Within PET-OMAD-S+D3(BJ) (machine-learned potential), monoclinic In₄Se₃S in Cm (remark: without LO-TO splitting) is found to have a highest phonon wavenumber at q = 0 (without LO–TO splitting) of 283 cm⁻¹.
Within HSE06, tetragonal AgBiF₄ in P4/mmm is found to have a computed VBM–CBM gap of 3.81 eV.
Within r²SCAN+rVV10, trigonal Nb₃SeBr₇ in P3m1 is found to have a Vzz(Nb) of -9.59 ×10²¹ V/m², an EFG asymmetry parameter η at the Nb site of 0.03, a size of the Nb NMR quadrupolar coupling CQ of 74.2 MHz, a highest pure quadrupole resonance frequency of niobium of 12.4 MHz, a Vzz(Se) of -2.23 ×10²¹ V/m² and an EFG asymmetry parameter η at the Se site of 0.00.
Within r²SCAN, triclinic ScHf₂Zr₈ in P-1 is found to have a Vzz(Sc) of -1.67 ×10²¹ V/m², an EFG asymmetry parameter η at the Sc site of 0.88, a size of the Sc NMR quadrupolar coupling CQ of 8.90 MHz, a highest pure quadrupole resonance frequency of scandium of 1.75 MHz, a Vzz(Hf) of -8.40 ×10²¹ V/m² and an EFG asymmetry parameter η at the Hf site of 0.51.
MgNi3N in Pm-3m was studied in r²SCAN, where its unscreened Drude plasma energy equals 3.43 eV, its energy of the lowest-lying plasmon equals 7.13 eV, its solar absorptivity of the opaque material equals 51 %, its visible light transmittance of a 10 nm film equals 40 % and its average interband ε₂ between 800 and 2500 nm equals 16.
Within r²SCAN with HSE06 band edges, a Ge self-interstitial in orthorhombic CaMgGe in Pnma (growth conditions most conducive to defect formation) (remark: further charges may be stable) is found to have a defect formation energy ΔHD,q (q = +2, EF = EV) of 3.03 eV, a defect formation energy ΔHD,q (q = +1, EF = EV) of 2.65 eV and a defect formation energy ΔHD,q (q = 0, EF = EV) of 2.54 eV.
Within r²SCAN, tetragonal K₄RuO₄ in I4/m is found to have an elastic tensor component C16 of -8.5 GPa.
Within r²SCAN+rVV10, the (10-11) surface of Cd5Se4S in P3m1 (remark: perhaps lowered by a distortion) is found to have a surface energy per unit area of 0.52 J/m².
Within r²SCAN, cubic GdPt₃ in Pm-3m is found to have a number of electrons in occupied 5d states per Gd atom of 2.3, a centroid of the occupied Gd 5d PDOS (EF = 0) of -3.41 eV, a number of electrons in occupied 4f states per Gd atom of 7.1, a centroid of the occupied Gd 4f PDOS (EF = 0) of -4.05 eV, a number of electrons in occupied 5d states per Pt atom of 9.0 and a centroid of the occupied Pt 5d PDOS (EF = 0) of -2.94 eV.
OsB2 in P63/mmc was studied in PBEsol + SOC, where its plasma frequency equals 3.5 eV, its square root of the mean-square Fermi velocity equals 0.38 ×10⁶ m/s, its ħω_ln equals 22 meV, its Allen–Dynes root-mean-square phonon frequency ω2 equals 37 meV, its electron-phonon coupling constant λ times mean square phonon energy equals 710 meV² and its phonon energy at which the cumulative electron-phonon coupling λ(ω) reaches half its total equals 17 meV.
Na2MoF5 in C2/c was studied in HSE06, where its computed VBM–CBM gap equals 3.98 eV.
Within r²SCAN, orthorhombic Ta₂NbPt₃ in Pmma is found to have a formation energy from the elements of -0.70 eV atom⁻¹.
Within optPBE-vdW, a 2D slab of InSb₂Te₄ (bilayer, 180° twist, Te on top of Te) is found to have a WF of 4.91 eV.
an YIr₂(111)/ZrTe₂(0001) junction was studied in r²SCAN+rVV10, where its W_sep equals 1.84 J/m² and its shortest interatomic distance across the interface equals 2.47 Å.
tetragonal NbPd₁₄Sb in P4/mmm was studied in r²SCAN, where its Nb–Pd nearest-neighbor distance equals 2.74 Å, its smallest palladium–palladium separation d_min equals 2.76 Å and its Pd–Sb nearest-neighbor distance equals 2.77 Å.
tetragonal Cs₂CuHgBr₆ in I4/mmm was studied in r²SCAN+rVV10, where its absolute local spin moment on Cu including SOC equals 0.43 Bohr magnetons.